Simulation summary

crystal  symmetry  functional  remark  relative energy E$_{rel}$ (reference: P4/nmm structure) [meV/atom]
RuSi (ruthenium monosilicide)  Fm$\bar{3}$m  HSE06  doubtful: it includes the strain energy of another functional's geometry  582.5